According to Boltzmann equation in r²SCAN, with Ga's mass set to 280, GaGeO3 (P-31m) (temperature: 300, mass of: Ga, mass: 280.0) has a Tr(κph)/3 at T = 300 K from the phonon Boltzmann equation at the r2SCAN level, with one atomic species assigned a different mass of 20.71 W m-1 K-1, a largest principal value of the r2SCAN BTE lattice thermal conductivity tensor at 300 K with the mass of one element artificially altered of 23.09 W m-1 K-1, a κ_lat along the lowest-conductivity axis (T = 300 K, BTE, r²SCAN, mass of one atomic species changed) of 15.94 W m-1 K-1, a κL,max/κL,min at 300 K (r²SCAN, BTE, mass of one element modified) of 1.45, a mean phonon thermal conductivity of the isotopically pure crystal at 300 K from the Boltzmann transport equation in r2SCAN, with the mass of one element altered of 21.22 W m-1 K-1 and a r²SCAN BTE mode-averaged phonon linewidth normalized by frequency at 300 K with mass substitution on one element of 1.10 %. According to Boltzmann equation in r²SCAN+rVV10, with Te's mass set to 209, Ga2SiTe (I-42d) (temperature: 300, mass of: Te, mass: 209.0) has a Tr(κph)/3 at T = 300 K from the phonon Boltzmann equation at the r2SCAN level, with one atomic species assigned a different mass of 9.91 W m-1 K-1, a largest principal value of the r2SCAN BTE lattice thermal conductivity tensor at 300 K with the mass of one element artificially altered of 10.37 W m-1 K-1, a κ_lat along the lowest-conductivity axis (T = 300 K, BTE, r²SCAN, mass of one atomic species changed) of 9.00 W m-1 K-1, a κL,max/κL,min at 300 K (r²SCAN, BTE, mass of one element modified) of 1.15, a mean phonon thermal conductivity of the isotopically pure crystal at 300 K from the Boltzmann transport equation in r2SCAN, with the mass of one element altered of 10.38 W m-1 K-1 and a r²SCAN BTE mode-averaged phonon linewidth normalized by frequency at 300 K with mass substitution on one element of 0.58 %. According to Boltzmann equation in r²SCAN, with Be's mass set to 72.6, BeGeN2 (Pna21) (temperature: 300, mass of: Be, mass: 72.6) has a Tr(κph)/3 at T = 300 K from the phonon Boltzmann equation at the r2SCAN level, with one atomic species assigned a different mass of 55.43 W m-1 K-1, a largest principal value of the r2SCAN BTE lattice thermal conductivity tensor at 300 K with the mass of one element artificially altered of 56.42 W m-1 K-1, a κ_lat along the lowest-conductivity axis (T = 300 K, BTE, r²SCAN, mass of one atomic species changed) of 53.51 W m-1 K-1, a κL,max/κL,min at 300 K (r²SCAN, BTE, mass of one element modified) of 1.05, a mean phonon thermal conductivity of the isotopically pure crystal at 300 K from the Boltzmann transport equation in r2SCAN, with the mass of one element altered of 57.77 W m-1 K-1 and a r²SCAN BTE mode-averaged phonon linewidth normalized by frequency at 300 K with mass substitution on one element of 0.51 %. According to Boltzmann equation in r²SCAN+rVV10, with S's mass set to 127.6, As2Te2S (P21/c) (temperature: 300, mass of: S, mass: 127.6) has a Tr(κph)/3 at T = 300 K from the phonon Boltzmann equation at the r2SCAN level, with one atomic species assigned a different mass of 1.80 W m-1 K-1, a largest principal value of the r2SCAN BTE lattice thermal conductivity tensor at 300 K with the mass of one element artificially altered of 2.96 W m-1 K-1, a κ_lat along the lowest-conductivity axis (T = 300 K, BTE, r²SCAN, mass of one atomic species changed) of 0.75 W m-1 K-1, a κL,max/κL,min at 300 K (r²SCAN, BTE, mass of one element modified) of 3.96, a mean phonon thermal conductivity of the isotopically pure crystal at 300 K from the Boltzmann transport equation in r2SCAN, with the mass of one element altered of 1.82 W m-1 K-1 and a r²SCAN BTE mode-averaged phonon linewidth normalized by frequency at 300 K with mass substitution on one element of 1.04 %. At the Boltzmann equation in r²SCAN, with N's mass set to 4 level, wurtsalt ZnZrN2 (P3m1) (temperature: 300, grain: 20, mass of: N, mass: 4.0) shows a Tr(κph)/3 at T = 300 K from the phonon Boltzmann equation at the r2SCAN level, with one atomic species assigned a different mass of 9.92 W m-1 K-1, a largest principal value of the r2SCAN BTE lattice thermal conductivity tensor at 300 K with the mass of one element artificially altered of 10.50 W m-1 K-1, a κ_lat along the lowest-conductivity axis (T = 300 K, BTE, r²SCAN, mass of one atomic species changed) of 8.77 W m-1 K-1, a κL,max/κL,min at 300 K (r²SCAN, BTE, mass of one element modified) of 1.20, a mean phonon thermal conductivity of the isotopically pure crystal at 300 K from the Boltzmann transport equation in r2SCAN, with the mass of one element altered of 10.33 W m-1 K-1 and a r²SCAN BTE mode-averaged phonon linewidth normalized by frequency at 300 K with mass substitution on one element of 2.40 %. According to Boltzmann equation in r²SCAN+rVV10, with Mg's mass set to 112.4, Cd2MgSe3 (Imm2) (temperature: 300, mass of: Mg, mass: 112.4) has a Tr(κph)/3 at T = 300 K from the phonon Boltzmann equation at the r2SCAN level, with one atomic species assigned a different mass of 6.81 W m-1 K-1, a largest principal value of the r2SCAN BTE lattice thermal conductivity tensor at 300 K with the mass of one element artificially altered of 7.24 W m-1 K-1, a κ_lat along the lowest-conductivity axis (T = 300 K, BTE, r²SCAN, mass of one atomic species changed) of 6.20 W m-1 K-1, a κL,max/κL,min at 300 K (r²SCAN, BTE, mass of one element modified) of 1.17, a mean phonon thermal conductivity of the isotopically pure crystal at 300 K from the Boltzmann transport equation in r2SCAN, with the mass of one element altered of 6.99 W m-1 K-1 and a r²SCAN BTE mode-averaged phonon linewidth normalized by frequency at 300 K with mass substitution on one element of 2.22 %. At the Boltzmann equation in r²SCAN+rVV10, with Sn's mass set to 195.1 level, Sn2Pr2O7 (Fd-3m) (temperature: 300, mass of: Sn, mass: 195.1) shows a Tr(κph)/3 at T = 300 K from the phonon Boltzmann equation at the r2SCAN level, with one atomic species assigned a different mass of 7.43 W m-1 K-1, a largest principal value of the r2SCAN BTE lattice thermal conductivity tensor at 300 K with the mass of one element artificially altered of 7.43 W m-1 K-1, a κ_lat along the lowest-conductivity axis (T = 300 K, BTE, r²SCAN, mass of one atomic species changed) of 7.43 W m-1 K-1, a κL,max/κL,min at 300 K (r²SCAN, BTE, mass of one element modified) of 1.00, a mean phonon thermal conductivity of the isotopically pure crystal at 300 K from the Boltzmann transport equation in r2SCAN, with the mass of one element altered of 7.49 W m-1 K-1 and a r²SCAN BTE mode-averaged phonon linewidth normalized by frequency at 300 K with mass substitution on one element of 2.40 %. At the Boltzmann equation in r²SCAN, with Hf's mass set to 134.9 level, HfCa2O4 (Pbam) (temperature: 300, mass of: Hf, mass: 134.9) shows a Tr(κph)/3 at T = 300 K from the phonon Boltzmann equation at the r2SCAN level, with one atomic species assigned a different mass of 9.38 W m-1 K-1, a largest principal value of the r2SCAN BTE lattice thermal conductivity tensor at 300 K with the mass of one element artificially altered of 14.71 W m-1 K-1, a κ_lat along the lowest-conductivity axis (T = 300 K, BTE, r²SCAN, mass of one atomic species changed) of 6.50 W m-1 K-1, a κL,max/κL,min at 300 K (r²SCAN, BTE, mass of one element modified) of 2.26, a mean phonon thermal conductivity of the isotopically pure crystal at 300 K from the Boltzmann transport equation in r2SCAN, with the mass of one element altered of 9.45 W m-1 K-1 and a r²SCAN BTE mode-averaged phonon linewidth normalized by frequency at 300 K with mass substitution on one element of 1.88 %.